crystal & space group & system & theory & result \\
\hline
Al4Sb3Se & Pmm2 & on the lattice of Sc4Sb3Se & SevenNet-l3i5 (machine-learned potential) & lowest zone-center optical phonon frequency (negative if imaginary) -76.47 cm⁻¹ \\
tetragonal Rb2TeO2F4 & I4/m & -1.6% uniaxial strain parallel to [001] & DFT (PBEsol) & lowest zone-center optical phonon frequency (negative if imaginary) 64.82 cm⁻¹; direction-averaged optical dielectric constant 2.205; n_avg (long-wavelength limit, mean over directions) 1.485; birefringence Δn (ne − no) 0.046 \\
LaO2 & C2/m & - & DFT (PBEsol) & lowest zone-center optical phonon frequency (negative if imaginary) 102.3 cm⁻¹; average lattice thermal conductivity at 300 K 8.553 W/m·K; average lattice thermal conductivity of the isotopically pure crystal at 300 K 8.555 W/m·K \\
CaAl2Se4 & I-4 & - & PET-OMat-S (machine-learned potential) & lowest zone-center optical phonon frequency (negative if imaginary) 64.94 cm⁻¹ \\
hexagonal InNi3Si2 & P6/mmm & - & MACE-MPA-0 (machine-learned potential) & lowest zone-center optical phonon frequency (negative if imaginary) 47.11 cm⁻¹ \\
monoclinic Pt3TeS2Se3 & Cm & -1% uniaxial strain parallel to [010] & rVV10 & lowest zone-center optical phonon frequency (negative if imaginary) 64.80 cm⁻¹ \\
orthorhombic Ta3LaO9 & Pnma & - & DFT (PBEsol) & lowest zone-center optical phonon frequency (negative if imaginary) 26.60 cm⁻¹; direction-averaged optical dielectric constant 5.669; n_avg (long-wavelength limit, mean over directions) 2.381 \\
monoclinic Ni3Fe4Co2 & C2/m & - & EAM (force field) & lowest zone-center optical phonon frequency (negative if imaginary) 86.86 cm⁻¹ \\